ordered CdSe0.5S0.5 (space group P3m1, trigonal), antisite selenium on the sulfur sublattice (Se_S), in the growth limit that most favours this defect
functional: r²SCAN+rVV10 with HSE06 band edges
E_form at the VBM (q = 0): 0.01 eV

intermetallic Y6RuIn2 (space group Pmm2, orthorhombic)
functional: r²SCAN
g(EF): 1.02 per eV per atom

(11-20) intermetallic Cu3Al4 surface (space group R-3m, rhombohedral), d_slab = 7.0 Å
functional: r²SCAN
nearest-neighbor distance averaged over all atoms: 2.502 Å
height difference between the highest and lowest nuclei in the film: 5.692 Å
shortest interatomic distance: 2.448 Å

Sc3O3N (space group P21/m)
functional: r²SCAN
average electron effective mass: 0.49 m0

iron aluminum boride (Fe2AlB2) (space group Cmmm, orthorhombic)
functional: r²SCAN
L* value: 73
CIE a*: -1
CIE b*: 1
chroma C*: 1

ZrTeO5 (space group C2/c, monoclinic)
functional: r²SCAN
u_rms(O) along a at 298 K: 0.085 Å
root-mean-square displacement of oxygen atoms along b at 298 K: 0.081 Å
root-mean-square displacement of oxygen along the c axis at 298 K: 0.088 Å

bismuth chromium selenide (Bi3CrSe6) (space group P21/m, monoclinic)
functional: r²SCAN+rVV10 shifted to the HSE06 gap
calculated onset–gap separation (E_onset − E_gap): 0.52 eV
absorption threshold for vertical transitions at α = 10 μm⁻¹: 1.72 eV
direct optical absorption coefficient α at λ = 589 nm: 24 per μm
limiting efficiency of a 0.5-micrometre-thick solar cell based on the direct absorption spectrum: 16.6 %

O1-CoO2 (space group P-3m1, trigonal), T = 600 K
functional: r²SCAN+U+rVV10
median group velocity vg of the heat carriers in the most thermally resistive direction: 1.5 km/s
median relaxation time of heat-carrying phonons along the lowest-κ direction: 17 ps